compound; space group; theory; remark; result
niobium silicide Nb5Si2; P4_2/nmc; r2SCAN meta-GGA; -; "unit cell volume 236.0 Å³; number of formula units Z 2"
Sn4S6TeSe; Pm; PBE+D3(BJ); -; "volume of the unit cell 291.1 Å³; number of atoms in the cell 12"
samarium sulfide SmS; Fm-3m; DFT (PBEsol); -; unit cell volume (8 atoms) 184.0 Å³
NbW3S7Se; P3m1; rev-vdW-DF2; -; volume of the unit cell (Z = 1) 222.4 Å³
LaHg2 intermetallic; P6/mmm; PET-MAD-S 1.6 (machine-learned potential); -; "cell volume V 79.58 Å³; number of atoms in the cell 3"
SrRh3O6; P21/m; r2SCAN meta-GGA; -; "unit cell volume 557.2 Å³; number of formula units Z 4"
D03 Cu3Al; -; r2SCAN meta-GGA; -; "cell volume 193.5 Å³; number of atoms in the cell 16; volume per atom 12.09 Å³"
barium scandium sulfide Ba3Sc2S6; I4/mmm; DFT (PBEsol); -; conventional cell volume (22 atoms) 592.8 Å³
Ca2Ir3Si; R-3m; HISS; -; "unit-cell volume (hexagonal axes, 18 atoms) 305.4 Å³; volume per atom 16.96 Å³"
PdSe2F; C222_1; r²SCAN-L; -; "volume of the conventional unit cell 309.4 Å³; number of formula units Z 4; volume per atom 19.33 Å³"
Cs2MgGe3Se8; P2_12_12_1; r²SCAN-L; -; "unit-cell volume 1811 Å³; number of formula units Z 4"
chalcopyrite CuGaSe2; I-42d; vdW-DF-C09; -; "unit cell volume 357.5 Å³; number of atoms in the cell 16"
lutetium manganese oxide LuMn2O6; P-31m; BEEF-vdW; -; "unit cell volume 101.6 Å³; number of atoms in the cell 9; volume per atom 11.28 Å³"
LaCO; C2/m; DFT (PBEsol); -; "unit cell volume (Z = 4) 201.5 Å³; volume per atom 16.79 Å³"
H4NI; P4/nmm; SCAN+rVV10; -; "unit cell volume (12 atoms) 157.3 Å³; volume per atom 13.10 Å³"
TiPdAl2 intermetallic; P4/mmm; r2SCAN meta-GGA; -; "conventional cell volume (Z = 1) 60.56 Å³; volume per atom 15.14 Å³"
GaB3As4; P-3m1; DFT (PBEsol); -; "cell volume V 126.9 Å³; number of atoms in the cell 8"
SnSi2Ge2O9; C2; HSE06 hybrid DFT; -; conventional cell volume (Z = 2) 337.1 Å³
gold chloride AuCl3; P2_1/c; B3LYP; it relaxed far from the starting structure; cell volume (16 atoms) 922.2 Å³
Zr4Ti2In3C3; C2/c; r2SCAN meta-GGA; -; "volume of the unit cell 828.5 Å³; number of atoms in the cell 48"
thallium indium oxide TlInO2; R-3m; r2SCAN meta-GGA; -; cell volume (hexagonal axes, 12 atoms) 186.2 Å³
CoNi2Be3 intermetallic; P-3m1; r2SCAN meta-GGA; -; "volume of the unit cell (6 atoms) 51.36 Å³; volume per atom 8.560 Å³"
calcium silver tungsten oxide CaAgW2O8; P-1; r2SCAN meta-GGA; -; "volume of the conventional unit cell 156.0 Å³; number of atoms in the cell 12"
manganese zinc oxide MnZn2O3; Cm; SevenNet-l3i5 (machine-learned potential); -; "unit cell volume (Z = 2) 156.0 Å³; volume per atom 13.00 Å³"